SevenNet-0 (machine-learned potential) gives BaCa2ScO4F (space group I4/mcm, tetragonal) a unit cell volume (36 atoms) of 540.7 Å³ and a volume per atom of 15.02 Å³.
vdW-DF-cx predicts that Si5Sn (space group R32, rhombohedral) has a unit cell volume (hexagonal axes, Z = 3) of 325.3 Å³ and a volume per atom of 18.07 Å³.
r2SCAN gives ScSbO4 (space group P2_1/c, monoclinic) a cell volume of 142.4 Å³, a number of formula units Z of 2 and a volume per atom of 11.87 Å³.
r2SCAN+D4 gives BiHgO2I (space group Pbcn, orthorhombic) a volume of the unit cell (20 atoms) of 445.4 Å³ and a volume per atom of 22.27 Å³.